At the DFT-r2SCAN level, La$_2$Fe$_2$Al$_2$C in C2/m shows a distance to the convex hull of 107 meV/atom, an energy of cohesion of 4.79 eV atom⁻¹, a density of states at the Fermi energy of 0.81 per eV per atom, a γ$_{band}$ of 13.44 mJ/(mol K²) and a density of 5.47 g/cm3. According to PBEsol+DMFT, FeCoSi in Pnma (at 10 GPa) has a γ$_{el}$ of 15.315 mJ/(mol K²). At the PBEsol+DMFT level, IrNiSi in P4/nmm shows a γ$_{el}$ of 7.326 mJ/(mol K²). According to DFT-r2SCAN, Sc6HfZr2 in C2/m has a distance to the convex hull of 39 meV/atom, an energy of cohesion of 4.63 eV atom⁻¹, a density of states at the Fermi energy of 1.16 per eV per atom, a γ$_{band}$ of 24.57 mJ/(mol K²), a density of 4.82 g/cm3 and a formation energy with SOC of 0.027 eV atom⁻¹. At the PBEsol+DMFT level, Ni$_3$AuSn$_2$Sb in Cm (+2% biaxial strain in the (001) plane) shows a γ$_{el}$ of 9.828 mJ/(mol K²). At the DFT-r2SCAN level, La$_5$AgSi$_2$ in I4/mcm shows a distance to the convex hull of 24 meV/atom, an energy of cohesion of 4.48 eV atom⁻¹, a density of states at the Fermi energy of 0.93 per eV per atom, a γ$_{band}$ of 17.52 mJ/(mol K²) and a density of 5.96 g/cm3. According to r2SCAN+U+rVV10, Cu5IrCl12 in C2/m has a distance to the convex hull of 10 meV/atom, a density of states at the Fermi energy of 0.27 per eV per atom, a γ$_{band}$ of 11.7 mJ/(mol K²), a density of 4.17 g/cm3 and a formation energy with SOC of -0.728 eV atom⁻¹. According to PBEsol+DMFT, Ni$_2$SeTe$_2$(100) in P$\bar{1}$ (10.9 Å film) has a γ$_{el}$ of 6.185 mJ/(mol K²).